DFT results

DFT (r2SCAN) predicts that Cr6B (P4/mmm, tetragonal) has a maximum magnetic moment on an individual atom of 2.49 μ_B, a saturation magnetization of 0.36 T and a spin polarization ratio at the Fermi energy (absolute value) of 9 %.

DFT (r2SCAN) predicts that Sc4NbC4 (C2/m) (remark: the magnetic order is undecided) has a maximum magnetic moment on an individual atom of 0.06 μ_B, a saturation magnetization of 0.09 T and a spin polarization ratio at the Fermi energy (absolute value) of 13 %.

DFT (r2SCAN) gives NiCs2O3 (Cmce, orthorhombic) a maximum magnetic moment on an individual atom of 1.79 μ_B, a saturation magnetization of 0.00 T and a ferromagnetic stabilization energy relative to the lowest competing magnetic order of -253 meV per magnetic atom.

r2SCAN+U predicts that CuGd3O6 (Cmc2_1, orthorhombic) (remark: the magnetic order is undecided) has a maximum magnetic moment on an individual atom of 6.86 μ_B, a saturation magnetization of 1.61 T and a ferromagnetic stabilization energy relative to the lowest competing magnetic order of -25 meV per magnetic atom.

DFT (r2SCAN) predicts that Mn2NiAl (F-43m) has a maximum magnetic moment on an individual atom of 3.64 μ_B, a saturation magnetization of 0.14 T, a spin polarization ratio at the Fermi energy (absolute value) of 10 % and a ferromagnetic stabilization energy relative to the lowest competing magnetic order of -166 meV per magnetic atom.

DFT (r2SCAN) gives Mn8Pt7Si (I4/mmm) a maximum magnetic moment on an individual atom of 3.92 μ_B, a saturation magnetization of 0.00 T, a spin polarization ratio at the Fermi energy (absolute value) of 0.00 % and a ferromagnetic stabilization energy relative to the lowest competing magnetic order of -167 meV per magnetic atom.

r2SCAN+U gives Co9Cu3O16 (P-4m2, tetragonal) a maximum magnetic moment on an individual atom of 2.47 μ_B, a saturation magnetization of 0.09 T and a ferromagnetic stabilization energy relative to the lowest competing magnetic order of -3 meV per magnetic atom.

DFT (r2SCAN) predicts that TiPbS2 (R-3m, rhombohedral) (remark: the magnetic order is undecided) has a maximum magnetic moment on an individual atom of 0.35 μ_B, a saturation magnetization of 0.06 T, a spin polarization ratio at the Fermi energy (absolute value) of 24 % and a ferromagnetic stabilization energy relative to the lowest competing magnetic order of 1 meV per magnetic atom.

r2SCAN+U predicts that V2ZnO4 (I4_1/a, tetragonal) has a maximum magnetic moment on an individual atom of 1.50 μ_B, a saturation magnetization of 0.00 T and a ferromagnetic stabilization energy relative to the lowest competing magnetic order of -27 meV per magnetic atom. In experiments on V2ZnO4 (Fd-3m), the ordered moment is 0.8 μB (for V).

DFT (r2SCAN) gives Sn2V5Sb (I4/mcm, tetragonal) a maximum magnetic moment on an individual atom of 2.21 μ_B, a saturation magnetization of 0.00 T and a spin polarization ratio at the Fermi energy (absolute value) of 0.00 %.

DFT (r2SCAN) gives GaCo4Mn2 (Immm, orthorhombic) a maximum magnetic moment on an individual atom of 3.20 μ_B, a saturation magnetization of 1.65 T, a spin polarization ratio at the Fermi energy (absolute value) of 15 % and a ferromagnetic stabilization energy relative to the lowest competing magnetic order of 15 meV per magnetic atom.

DFT (r2SCAN) gives Ga3CoTm (Pnma, orthorhombic) (remark: 4f moments left out; the magnetic order is undecided) a maximum magnetic moment on an individual atom of 0.52 μ_B, a saturation magnetization of 0.00 T, a spin polarization ratio at the Fermi energy (absolute value) of 0.00 % and a ferromagnetic stabilization energy relative to the lowest competing magnetic order of -2 meV per magnetic atom.